First-principles data

PbHfO3/SrSnO3 interface (substrate: PrScO3(001))
functional: a dielectric-dependent hybrid + SOC
VBO (PbHfO3 − SrSnO3): 1.415 eV
computed energy gap of PbHfO3: 3.424 eV
computed energy gap of SrSnO3: 4.331 eV

InNaO (Cmcm, no. 63)
functional: HSE06 hybrid DFT
computed electronic band gap: 0.00 eV

AgZn4Al (F-43m)
functional: r2SCAN meta-GGA
imaginary dielectric function ε2 (interband only) at 0.5 eV: 90
imaginary dielectric function ε2 (interband only) at 0.75 eV: 94
imaginary dielectric function ε2 (interband only) at 1 eV: 129
imaginary dielectric function ε2 (interband only) at 1.25 eV: 52
imaginary dielectric function ε2 (interband only) at 1.5 eV: 43
imaginary dielectric function ε2 (interband only) at 2 eV: 36

AuPd2Ti (Pmmn, no. 59)
functional: r2SCAN meta-GGA
first-neighbor distance r(Pd–Au): 2.78 angstrom
first-neighbor distance r(Ti–Pd): 2.78 angstrom

Al4NiRu3 (Cmmm, no. 65)
functional: DFT (PBEsol)
cell volume per atom: 12.9 Å³/atom

Fm-3m ZrB12(111) on Pnnm RuP2(010)
functional: r²SCAN+rVV10 with HSE06 band edges
remark: this method failed a lab check: a barrier's change between two metals on one substrate
ΦBn: -0.01 eV
ΦBp: 1.06 eV

Sr4AuAg3 (Pmm2), on the lattice of Sr4AuZn3
functional: HSE12
mean density of states in a window of roughly ±0.2 eV centred on EF: 0.434 states/eV per atom

MgF2(101) [P4_2/mnm]/Mg3Sb2(10-11) [P-3m1] stack
functional: r²SCAN+rVV10
work of interfacial separation: 0.632 J/m2
shortest nearest-neighbor distance across the interface: 2.01 angstrom
interface dipole Δ: -0.494 eV

LiNbO3-type lithium tantalate, Ta interstitial, in the growth limit that most favours this defect
functional: r²SCAN with HSE06 band edges
remark: further charges may be stable
formation energy at the VBM for charge state +5: -18.38 eV
formation energy at the VBM for charge state +4: -14.10 eV
formation energy at the VBM for charge state +3: -9.77 eV
formation energy at the VBM for charge state +2: -5.18 eV

AlYO2S (P4mm, no. 99)
functional: HSE06+BSE
EB of the lowest-lying direct exciton: 0.367 eV
refractive index at λ = 589 nm from the Bethe–Salpeter equation: 2.183

Cr2Se9 (C2/c, no. 15)
functional: r²SCAN+rVV10
effective mass of holes in the c direction: 1.4 mₑ
hole effective mass along b: 7.8 mₑ
mh* normal to the bc plane: 18 mₑ

SnGaBa2As (P2_1/m, no. 11), (001) slab, outermost layer Ba, subsurface Sn
functional: r²SCAN+rVV10
displacement of surface barium atoms away from the middle of the slab: -0.18 angstrom

Al3ZnCa3 (C2/m, no. 12)
functional: r2SCAN meta-GGA
elastic constant C46: 2.4 GPa

V2NiF12 (P-1, no. 2)
functional: r²SCAN+U+rVV10 and HSE06
frequency of the most intense IR-active phonon: 589 1/cm
intensity of the strongest infrared line: 1150 km/mol
summed IR intensity ΣI_IR: 6217 km/mol
maximum polar-mode LO frequency ωLO: 824 1/cm

BaPdS2O8 (C2/m, no. 12)
functional: r2SCAN meta-GGA
maximum polar-mode LO frequency ωLO: 1288 1/cm

CaAu2In3 (Pmc21)
functional: r2SCAN meta-GGA
incompressibility: 68 GPa